DFT results

Within mBEEF, a (101) film of Y$_{3}$Rh$_{2}$Sn (~10 Å thick, indexed on the ordered crystal's axes) is found to have a workfunction of 3.26 eV.

Within r²SCAN+rVV10, the (100) surface of Ba5Bi2P (C2/c) (ending in Ba over Bi) is found to have a workfunction of 3.37 eV.

Within r2SCAN, a Nb$_{4}$FeP(101) slab (P4/mcc) is found to have a workfunction of 4.01 eV.

Within r2SCAN, the (011) surface of Ru6AlSi5 (Immm) (ending in half a plane of Al over Ru) is found to have a workfunction of 4.31 eV.

Within r2SCAN, a LuPt$_{2}$Si$_{2}$(001) slab (P4/nmm) (terminated by Lu over Pt) is found to have a workfunction of 3.24 eV.

Within r2SCAN, a (110) film of ScPd (approx. thickness 9 Å, Y instead of the outermost Sc) is found to have a workfunction of 2.34 eV.

Within r2SCAN, the (10-11) surface of TlSn4 (R-3m) is found to have a workfunction of 4.20 eV.

The (100) surface plane of GeAs (germanium arsenide) (Pbam) was studied in r2SCAN, where its workfunction equals 4.92 eV.